KPbP (space group P63mc) by r2SCAN+rVV10 shifted to the HSE06 gap → refractive index n (λ → ∞) 3.08, ion-clamped dielectric constant 9.48, n(589 nm) 3.81, zero-frequency electronic birefringence Δn(0) 0.408, birefringence (λ = 589 nm) 1.260, optical absorption edge at 1 μm⁻¹ (direct transitions only) 1.06 eV
RaNiH6 (space group R-3m) by r2SCAN meta-GGA → avg. Bader charge (Ra) 1.60 e, avg. Bader charge (Ni) 0.37 e, avg. Bader charge (H) -0.33 e
Al5Bi3O12 (space group Ia-3d), chromium on the aluminum site (CrAl), on the 24d position, fractional coordinates 0.38, 0, 0.25 by r2SCAN with HSE06 band edges (remark: further charges may be stable) → E(0/-) - E_VBM 2.93 eV, E_CBM - E(0/-) 1.43 eV, E(-/3-) - E_VBM 3.80 eV, E_CBM - E(-/3-) 0.56 eV
Au4Pd3Zr (space group Immm) by r2SCAN meta-GGA → ρλ along the worst axis 33.5 ×10⁻¹⁶ Ω m²